Simulation summary

Formula; Space group; Method; Result
orthorhombic SrZnHf2N4; Cmcm; r2SCAN meta-GGA; "Zn 3d electron count per atom (filled states) 9.9; barycentre of the filled part of the Zn 3d band referenced to the valence band edge E_v -6.61 eV; Hf 5d electron count per atom (filled states) 2.1; barycentre of the filled part of the Hf 5d band referenced to the valence band edge E_v -3.36 eV; N 2p electron count per atom (filled states) 4.4; barycentre of the filled part of the N 2p band referenced to the valence band edge E_v -2.67 eV"
monoclinic C16H16I2O14Zn2; C2; r2SCAN+rVV10; "Zn 3d electron count per atom (filled states) 10; barycentre of the filled part of the Zn 3d band referenced to the valence band edge E_v -4.02 eV; H 1s electron count per atom (filled states) 0.4; barycentre of the filled part of the H 1s band referenced to the valence band edge E_v -6.68 eV; C 2p electron count per atom (filled states) 2.5; barycentre of the filled part of the C 2p band referenced to the valence band edge E_v -4.92 eV"
orthorhombic LiAgNiF4; Imma; r2SCAN+U; "Ag 4d electron count per atom (filled states) 9.9; barycentre of the filled part of the Ag 4d band referenced to the valence band edge E_v -0.80 eV; Ni 3d electron count per atom (filled states) 8.1; barycentre of the filled part of the Ni 3d band referenced to the valence band edge E_v -2.74 eV; F 2p electron count per atom (filled states) 5.7; barycentre of the filled part of the F 2p band referenced to the valence band edge E_v -3.98 eV"
Zr2AgGa3; Cm; r2SCAN meta-GGA; "Zr 4d electron count per atom (filled states) 3.1; occupied Zr 4d band center relative to the Fermi level -1.89 eV; Ag 4d electron count per atom (filled states) 9.6; occupied Ag 4d band center relative to the Fermi level -5.70 eV; Ga 4s electron count per atom (filled states) 1.0; occupied Ga 4s band center relative to the Fermi level -7.19 eV"
tetragonal Mn7PtN2; P4/mmm; r2SCAN meta-GGA; "Mn 3d electron count per atom (filled states) 5.5; occupied Mn 3d band center relative to the Fermi level -3.44 eV; Pt 5d electron count per atom (filled states) 9.1; occupied Pt 5d band center relative to the Fermi level -3.61 eV; N 2p electron count per atom (filled states) 4.4; occupied N 2p band center relative to the Fermi level -6.35 eV"
monoclinic La8CuIn2; C2/m; r2SCAN meta-GGA; "In 5s electron count per atom (filled states) 1.1; occupied In 5s band center relative to the Fermi level -5.40 eV; In 5p electron count per atom (filled states) 2.1; occupied In 5p band center relative to the Fermi level -1.42 eV"
tetragonal MnPtAu2; I4/mmm; r2SCAN meta-GGA; "Mn 3d electron count per atom (filled states) 5.5; occupied Mn 3d band center relative to the Fermi level -3.21 eV; Pt 5d electron count per atom (filled states) 9.1; occupied Pt 5d band center relative to the Fermi level -3.11 eV; Au 5d electron count per atom (filled states) 9.7; occupied Au 5d band center relative to the Fermi level -4.68 eV"
monoclinic C13H17Cl2NO; P2_1; r2SCAN+rVV10; "N 2p electron count per atom (filled states) 3.5; barycentre of the filled part of the N 2p band referenced to the valence band edge E_v -7.06 eV; Cl 3p electron count per atom (filled states) 5.4; barycentre of the filled part of the Cl 3p band referenced to the valence band edge E_v -1.38 eV"
monoclinic La3Au2Sn4; C2/m; r2SCAN meta-GGA; "Sn 5s electron count per atom (filled states) 1.4; occupied Sn 5s band center relative to the Fermi level -7.71 eV; Sn 5p electron count per atom (filled states) 2.9; occupied Sn 5p band center relative to the Fermi level -2.63 eV"
NiCo3(PO4)4; Pm; r2SCAN+U; "Ni 3d electron count per atom (filled states) 8.0; barycentre of the filled part of the Ni 3d band referenced to the valence band edge E_v -3.13 eV; Co 3d electron count per atom (filled states) 6.7; barycentre of the filled part of the Co 3d band referenced to the valence band edge E_v -4.69 eV; P 3p electron count per atom (filled states) 1.0; barycentre of the filled part of the P 3p band referenced to the valence band edge E_v -5.14 eV"
rhombohedral BaAuGa2; R-3m; r2SCAN meta-GGA; "Ba 5p electron count per atom (filled states) 5.9; occupied Ba 5p band center relative to the Fermi level -13.73 eV; Au 5d electron count per atom (filled states) 9.5; occupied Au 5d band center relative to the Fermi level -5.02 eV; Ga 4s electron count per atom (filled states) 1.4; occupied Ga 4s band center relative to the Fermi level -5.83 eV"
Li2RhPtCd2In2; P-4m2; r2SCAN meta-GGA; "In 5s electron count per atom (filled states) 1.3; occupied In 5s band center relative to the Fermi level -6.08 eV; In 5p electron count per atom (filled states) 2.7; occupied In 5p band center relative to the Fermi level -2.98 eV"
Zr4AgAuN2; Amm2; r2SCAN meta-GGA; "N 2p electron count per atom (filled states) 4.1; occupied N 2p band center relative to the Fermi level -5.16 eV"
C12H10O4; P-1; r2SCAN+rVV10; "C 2p electron count per atom (filled states) 2.7; barycentre of the filled part of the C 2p band referenced to the valence band edge E_v -5.30 eV; H 1s electron count per atom (filled states) 0.6; barycentre of the filled part of the H 1s band referenced to the valence band edge E_v -5.53 eV; O 2p electron count per atom (filled states) 4.5; barycentre of the filled part of the O 2p band referenced to the valence band edge E_v -4.45 eV"
CaPtAs; I41md; r2SCAN meta-GGA; "Pt 5d electron count per atom (filled states) 9.2; occupied Pt 5d band center relative to the Fermi level -3.44 eV; As 4s electron count per atom (filled states) 1.7; occupied As 4s band center relative to the Fermi level -11.59 eV; As 4p electron count per atom (filled states) 4.1; occupied As 4p band center relative to the Fermi level -3.54 eV"
orthorhombic La5FeAu2; Pbam; r2SCAN meta-GGA; "Au 5d electron count per atom (filled states) 9.5; occupied Au 5d band center relative to the Fermi level -4.91 eV"